First-principles data

formula, symmetry, system, theory, remark, result
corundum (Al2O3), -, Mg dopant on an Al site (Mg_{Al}), DD-RSH-CAM, further charges may be stable, zero phonon line (electron capture at charge 0) 7.83 eV; relaxation energy (electron capture at charge 0) 1.76 eV; mean phonon energy (electron capture at charge 0) 75 meV; lower bound on the Huang Rhys factor (electron capture at charge 0) 23.6; classical barrier to nonradiative capture (electron capture at charge 0) 5.24 eV; emission peak if radiative (electron capture at charge 0) 6.07 eV
triclinic Hf3 O8 Ti1, P-1, "Cr dopant on a Hf site (Cr_{Hf}), Wyckoff position 2i (0.22, 0.79, 0.77)", HSE06, -, zero phonon line (electron capture at charge 0) 2.97 eV; relaxation energy (electron capture at charge 0) 1.21 eV; mean phonon energy (electron capture at charge 0) 79 meV; lower bound on the Huang Rhys factor (electron capture at charge 0) 15.2; classical barrier to nonradiative capture (electron capture at charge 0) 0.65 eV; emission peak if radiative (electron capture at charge 0) 1.77 eV
Y2(CN2)3, C2/m, "Si on N's site, site 4i at 0.31 0 0.67", r²SCAN with HSE06 band edges, further charges may be stable, zero phonon line (hole capture at charge -1) 1.94 eV; relaxation energy (hole capture at charge -1) 0.70 eV; mean phonon energy (hole capture at charge -1) 48 meV; emission peak if radiative (hole capture at charge -1) 1.24 eV; emission width at 300 K (hole capture at charge -1) 0.51 eV
monoclinic In1 O12 P2 S1 Ta1, Cc, "F dopant on an O site (F_{O}), on the 4a site, fractional coordinates 0.49, 0.4, 0.68", r²SCAN with HSE06 band edges, further charges may be stable, zero phonon line (hole capture at charge 0) 3.64 eV; relaxation energy (hole capture at charge 0) 1.08 eV; mean phonon energy (hole capture at charge 0) 109 meV; classical barrier to nonradiative capture (hole capture at charge 0) 1.51 eV; emission peak if radiative (hole capture at charge 0) 2.56 eV; emission width at 300 K (hole capture at charge 0) 0.82 eV
orthorhombic ZnAs, -, Se dopant on an As site (Se_{As}), r²SCAN with HSE06 band edges, -, zero phonon line (hole capture at charge -1) 0.52 eV; relaxation energy (hole capture at charge -1) 0.39 eV; mean phonon energy (hole capture at charge -1) 14 meV; lower bound on the Huang Rhys factor (hole capture at charge -1) 28.8; classical barrier to nonradiative capture (hole capture at charge -1) 0.01 eV
tetragonal O6 Sc2 Te1, P4_2/mnm, "O vacancy (V_{O}), Wyckoff 4f, x = 0.29, y = 0.29, z = 0", r²SCAN with HSE06 band edges, further charges may be stable, zero phonon line (electron capture at charge +1) 2.52 eV; relaxation energy (electron capture at charge +1) 1.20 eV; mean phonon energy (electron capture at charge +1) 64 meV; lower bound on the Huang Rhys factor (electron capture at charge +1) 18.8; classical barrier to nonradiative capture (electron capture at charge +1) 0.36 eV; emission peak if radiative (electron capture at charge +1) 1.32 eV
trigonal Ag2 Al1 Ga1 O4, P-3m1, Al vacancy (V_{Al}), r²SCAN with HSE06 band edges, -, zero phonon line (electron capture at charge -2) 0.99 eV; relaxation energy (electron capture at charge -2) 0.36 eV; mean phonon energy (electron capture at charge -2) 63 meV; lower bound on the Huang Rhys factor (electron capture at charge -2) 5.7; classical barrier to nonradiative capture (electron capture at charge -2) 0.27 eV; emission peak if radiative (electron capture at charge -2) 0.62 eV
tetragonal Hg1 Se2 Zn1, I-42d, Ni dopant on a Zn site (Ni_{Zn}), r²SCAN+rVV10 with HSE06 band edges, -, zero phonon line (electron capture at charge +1) 0.78 eV; relaxation energy (electron capture at charge +1) 0.21 eV; mean phonon energy (electron capture at charge +1) 18 meV; lower bound on the Huang Rhys factor (electron capture at charge +1) 12.1; classical barrier to nonradiative capture (electron capture at charge +1) 0.37 eV; emission peak if radiative (electron capture at charge +1) 0.56 eV